Calculated properties

orthorhombic ErRhGa (Pnma) / r2SCAN / unscreened Drude plasma energy: 3.93 eV / minimum unscreened ħω_p over polarizations: 2.15 eV / ħω of the lowest plasmon: 14.68 eV / LSPR quality factor −ε′/ε″ (λ = 633 nm): 0.10 / solar energy absorption of an opaque layer: 40 % / T_lum (film thickness 10 nm): 28 %
Pb5MnS6 (C2/m) / r2SCAN+rVV10 shifted to the HSE06 gap / calculated E_onset − Eg: 0.24 eV / absorption threshold for vertical transitions at α = 10 μm⁻¹: 2.21 eV / direct-transition absorption coefficient α(589 nm): 6.8 per μm / ideal PCE at 0.5 μm absorber thickness (direct transitions only): 25.2 %
triclinic Cr₂SiO₅(001) surface (P-1) / r2SCAN / surface energy γ: 1.4 J/m2
RbTl2ClF2 (P21/m) / r2SCAN+rVV10 / E_f: -2.0 eV per atom
orthorhombic Ca₃SbN (Cmcm) / r2SCAN / maximum local magnetic moment: 0.07 μ_B / saturation magnetic polarisation Js: 0.05 T / abs(P(EF)): 78 %
cubic Ca₆InO₈ (Fm-3m) / HSE06 / largest sphere-integrated O moment magnitude: 0.17 μ_B
rhombohedral ordered Mg₀.₅Zn₀.₅Te₀.₅Se₀.₅ (R3m) / r2SCAN+rVV10 / √⟨u²⟩ per Cartesian component for Mg at 0 K: 0.061 Å / √⟨u²⟩ per Cartesian component for Zn at 0 K: 0.050 Å / √⟨u²⟩ per Cartesian component for Te at 0 K: 0.040 Å / √⟨u²⟩ per Cartesian component for Se at 0 K: 0.046 Å
stibioclaudetite (SbAsO₃), As self-interstitial / HSE06 (remark: further charges may be stable) / (1+/3+) level relative to the valence band maximum: 1.83 eV / (1+/3+) level's depth below the conduction band minimum: 2.67 eV / (0/1+) level relative to the valence band maximum: 1.99 eV / (0/1+) level's depth below the conduction band minimum: 2.51 eV / (1-/0) level relative to the valence band maximum: 2.93 eV / (1-/0) level's depth below the conduction band minimum: 1.56 eV
trigonal KUVCl₆ (P-31c) / r2SCAN+U+rVV10 / energy separation to the next valence band of the same spin: 0.00 eV
orthorhombic FeAlTiO₅ (Cmc2₁) / r2SCAN+U / E: 228 GPa
orthorhombic SbOF₃ (Cmcm) / r2SCAN+rVV10 / effective hole mass for density of states calculations: 4.6 mₑ / valence band effective density of states Nv at 300 K: 2.5e+20 cm⁻³ / energy separation between the two highest valence bands: 0.28 eV
cubic PtGaSb (F-43m) / r2SCAN / number of 5s electrons per antimony atom in filled states: 1.6 / normalized first moment of the occupied Sb 5s projected density of states about EF: -10.04 eV / number of 5p electrons per antimony atom in filled states: 3.1 / normalized first moment of the occupied Sb 5p projected density of states about EF: -4.50 eV
3R-CaGe2 (R-3m), (20-25) surface / r2SCAN+rVV10 / surface energy γ: 1.0 J/m2
monoclinic HfO2 (P21/c), (11-1) surface, ending in O over O and O, from the bulk band edges / HSE06 / surface electron affinity: 2.2 eV [expt.: HfO2 (phase not stated): surface electron affinity = 2.5 eV]
rhombohedral MgCrF₆(10-11) surface (R-3), terminated by a half-occupied layer of Mg over F, from the bulk band edges / r2SCAN+U / surface electron affinity: 8.2 eV
TaSe2 (P-6m2) / r2SCAN+rVV10 / √⟨u²⟩ per Cartesian component for Ta at 0 K: 0.030 Å / √⟨u²⟩ per Cartesian component for Se at 0 K: 0.038 Å